## B1 GaN
PET-OMAD-S (machine-learned potential) results
cell volume: 75.28 Å³
number of formula units Z: 4
volume per atom: 9.410 Å³

## AgBiNb4O12 [P-1, triclinic]
SevenNet-0 (machine-learned potential) results
conventional cell volume (Z = 1): 336.5 Å³
volume per atom: 18.70 Å³

## Li2AlPTe [P4/mmm, tetragonal]
PET-OMat-S (machine-learned potential) results
unit cell volume: 98.41 Å³
number of formula units Z: 1

## Na2SnSe3 [C2/m, monoclinic]
DFT-r2SCAN results
volume of the conventional unit cell (24 atoms): 588.7 Å³